Simulation summary

1. HgBeSe2 (I-42d): r²SCAN+rVV10 net spin moment 0.00 μ_B/atom
2. Zr8C5 (R-3m): r²SCAN net spin moment 0.00 μ_B/atom
3. Ti5Si4 (P4_12_12): r²SCAN net spin moment 0.00 μ_B/atom
4. CaMg2NpO6 (R3): r²SCAN net spin moment 0.10 μ_B/atom
5. K10Co4O9 (P1): r²SCAN+U net spin moment 0.00 μ_B/atom
6. Mn2FeRh3 (P4/mmm): r²SCAN net spin moment 2.21 μ_B/atom
7. CrFeIr2 (Pmmm): AM05 (remark: doubtful: it relaxed to a cell whose proportions differ from the given one's by over 8%) net spin moment 0.49 μ_B/atom
8. Ti3CN (R3m): r²SCAN+rVV10 (remark: the magnetic order is undecided) net spin moment 0.10 μ_B/atom